DFT results

| crystal | symmetry | functional | unit cell volume (8 atoms) [Å³] | volume per atom [Å³] |
|---|---|---|---|---|
| MoZn3Zr4 | P4/mmm, #123 | r²SCAN | 148.3 | 18.54 |